We ran r2SCAN meta-GGA on Fe2NiPd9 (space group P4/mmm) and found that its energy above hull (E_hull) is 38 meV per atom, its atomization energy per atom is 4.34 eV atom⁻¹, its density of states at the Fermi level is 0.77 per eV per atom, its unrenormalized Sommerfeld coefficient γ0 is 21.7 mJ/(mol K²) and its crystallographic density Dx is 10.94 g/cc. When Ba2FeInO6 (space group Fm-3m) is calculated with r2SCAN+U, the energy above hull (E_hull) is 45 meV per atom, the density of states at the Fermi level is 0.23 per eV per atom, the unrenormalized Sommerfeld coefficient γ0 is 5.5 mJ/(mol K²) and the crystallographic density Dx is 6.73 g/cc. When La8ScIn2 (space group Immm) is calculated with r2SCAN meta-GGA, the energy above hull (E_hull) is 85 meV per atom, the atomization energy per atom is 3.86 eV atom⁻¹, the density of states at the Fermi level is 1.03 per eV per atom, the unrenormalized Sommerfeld coefficient γ0 is 26.7 mJ/(mol K²) and the crystallographic density Dx is 6.10 g/cc. When HfTe4 (space group P4/mcc, No. 124) is calculated with r2SCAN+rVV10, the energy above hull (E_hull) is 20 meV per atom, the atomization energy per atom is 3.92 eV atom⁻¹, the density of states at the Fermi level is 0.20 per eV per atom, the unrenormalized Sommerfeld coefficient γ0 is 2.30 mJ/(mol K²), the crystallographic density Dx is 7.31 g/cc and the formation enthalpy with spin-orbit coupling is -0.575 eV atom⁻¹. When Zr2Ga (space group P63/mmc) is calculated with r2SCAN meta-GGA, the energy above hull (E_hull) is 40 meV per atom, the atomization energy per atom is 5.23 eV atom⁻¹, the density of states at the Fermi level is 0.94 per eV per atom, the unrenormalized Sommerfeld coefficient γ0 is 6.63 mJ/(mol K²) and the crystallographic density Dx is 6.99 g/cc. When FeMn4V5 (space group P4/mmm, No. 123) is calculated with r2SCAN meta-GGA, the energy above hull (E_hull) is 6 meV per atom, the atomization energy per atom is 4.29 eV atom⁻¹, the density of states at the Fermi level is 0.60 per eV per atom, the unrenormalized Sommerfeld coefficient γ0 is 14.3 mJ/(mol K²) and the crystallographic density Dx is 6.64 g/cc. We ran r2SCAN meta-GGA on Y3CBi (space group Pm-3m, No. 221) and found that its energy above hull (E_hull) is 22 meV per atom, its atomization energy per atom is 5.14 eV atom⁻¹, its density of states at the Fermi level is 0.58 per eV per atom, its unrenormalized Sommerfeld coefficient γ0 is 6.90 mJ/(mol K²), its crystallographic density Dx is 6.82 g/cc and its formation enthalpy with spin-orbit coupling is -0.661 eV atom⁻¹. We ran r2SCAN meta-GGA on MgNbB4 (space group P6/mmm) and found that its energy above hull (E_hull) is 11 meV per atom, its atomization energy per atom is 6.00 eV atom⁻¹, its density of states at the Fermi level is 0.34 per eV per atom, its unrenormalized Sommerfeld coefficient γ0 is 4.74 mJ/(mol K²) and its crystallographic density Dx is 4.71 g/cc. When Zn2PtZr (space group Cmcm, No. 63) is calculated with r2SCAN meta-GGA, the energy above hull (E_hull) is 64 meV per atom, the atomization energy per atom is 4.22 eV atom⁻¹, the density of states at the Fermi level is 0.61 per eV per atom, the unrenormalized Sommerfeld coefficient γ0 is 5.72 mJ/(mol K²), the crystallographic density Dx is 10.47 g/cc and the formation enthalpy with spin-orbit coupling is -0.641 eV atom⁻¹. When InAuNb6 (space group Pm-3, No. 200) is calculated with r2SCAN meta-GGA, the energy above hull (E_hull) is 34 meV per atom, the atomization energy per atom is 5.63 eV atom⁻¹, the density of states at the Fermi level is 1.50 per eV per atom, the unrenormalized Sommerfeld coefficient γ0 is 28.32 mJ/(mol K²), the crystallographic density Dx is 9.93 g/cc and the formation enthalpy with spin-orbit coupling is -0.100 eV atom⁻¹. We ran r2SCAN meta-GGA on Pd3Ba2 (space group Cmce, No. 64) and found that its energy above hull (E_hull) is 0.0 meV per atom, its atomization energy per atom is 3.90 eV atom⁻¹, its density of states at the Fermi level is 0.22 per eV per atom, its unrenormalized Sommerfeld coefficient γ0 is 2.60 mJ/(mol K²) and its crystallographic density Dx is 7.75 g/cc. When Y5Ga2Al (space group I4/mcm) is calculated with r2SCAN meta-GGA, the energy above hull (E_hull) is 0.0 meV per atom, the atomization energy per atom is 4.27 eV atom⁻¹, the density of states at the Fermi level is 0.66 per eV per atom, the unrenormalized Sommerfeld coefficient γ0 is 12.32 mJ/(mol K²) and the crystallographic density Dx is 4.80 g/cc.